According to DFT (r2SCAN), RhCrZr2 [P4/mmm] has a real part of the relative permittivity at 633 nm of -5.0 and an imaginary permittivity ε″ at 633 nm of 24.

According to DFT (r2SCAN), IrPtCa2O6 [C2/m] has a calculated energy gap of 0.28 eV.

At the hybrid DFT (HSE06) level, Ca2NaSbO [P4/mmm] (in the unit cell of NaCa2AsO) shows a calculated smallest valence-to-conduction band gap at the same k-point of 1.127 eV.

According to r2SCAN+rVV10, PbO [Pmn21] (remark: without LO-TO splitting) has a highest phonon wavenumber at q = 0 (without LO–TO splitting) of 441 cm^-1.

At the DFT (r2SCAN) level, Co2NbMg [P4/mmm] shows a real part of the relative permittivity at 633 nm of 9.9 and an imaginary permittivity ε″ at 633 nm of 27.

According to DFT (r2SCAN), a TiB2/AlGaAs2(110) Schottky contact has an areal energy density of the interface of 2.11 J/m^2.

According to r2SCAN+D3(BJ), SiH2Br2 [C2/c] has a directionally averaged hole effective mass (harmonic mean) of 2.822 m₀.

According to hybrid DFT (HSE06), Al on Ge's site next to interstitial O in diamond-cubic Ge [Fd-3m] has a pair binding energy (Fermi level at the valence band maximum, energy released on pairing) of 0.72 eV, a pair binding energy (Fermi level in the middle of the gap, energy released on pairing) of 0.72 eV, a pair binding energy (Fermi level at the conduction band minimum, energy released on pairing) of 0.72 eV and a pair binding energy (neutral defects, energy released on pairing) of 0.72 eV.

At the DFT (r2SCAN) level, PtPdCoFe [I-4m2] shows a shear modulus of 78.9 GPa, an E of 209 GPa, a Poisson's coefficient ν of 0.33, a density of 12.8 g/cm3, a B of 200 GPa and a universal elastic anisotropy (AU) of 2.2.

At the DFT (r2SCAN) level, IrAgCaF6 [P-31c] shows a formation energy relative to the convex hull of 74 meV atom⁻¹, a cohesive energy of the solid of 4.25 eV per atom, a density of 5.55 g/cm3 and a DFT+SOC formation energy of -2.330 eV per atom.

According to hybrid DFT (HSE06), Ga2Sr3P4 [C2/c] has an electronic contribution to the dielectric constant of 7.86, a real part of the refractive index of 2.80, a birefringence of 0.186, a normal-incidence reflectivity from ε∞ of 0.225 and a high-frequency polarizability α∞ of 37.3 Å³ per formula unit.

At the r2SCAN+rVV10 level, NiBSe3 [C2/m] shows an average phonon frequency of 271 cm^-1, a Debye temperature from the first moment of the phonon density of states of 520 K, a maximum phonon gap of 283 cm^-1, a zero-point energy (ZPE) of 50.4 meV atom⁻¹ and a specific heat at constant volume at 298 K of 0.344 kJ/(kg K).

At the r2SCAN + spin-orbit coupling level, electrons in ZnS [P3m1] shows a Seebeck coefficient (1e+18 cm⁻³ doping, 900 K) of -432 μV/K, a Seebeck coefficient (1e+19 cm⁻³ doping, 900 K) of -240 μV/K and a Seebeck coefficient (1e+20 cm⁻³ doping, 900 K) of -87 μV/K.

At the DFT (r2SCAN) level, SnInCo [Fddd] shows a product of resistivity and electron mean free path along the least favourable axis of 20.7 ×10⁻¹⁶ Ω m².

At the DFT (r2SCAN) level, MgBa3Ge2O8 [P-3] shows a me* (DOS) of 0.41 m₀, an effective density of states in the conduction band at 300 K of 6.5e+18 per cm³, a splitting between the lowest and second-lowest conduction bands of 0.91 eV, a hole mass of 6.1 m₀, a m*_DOS,h of 6.8 m₀ and a valence band effective density of states Nv at 300 K of 4.5e+20 per cm³.

According to hybrid DFT (HSE06), YbAsO4 [I41/amd] has a calculated smallest valence-to-conduction band separation at the same k-point of 5.05 eV.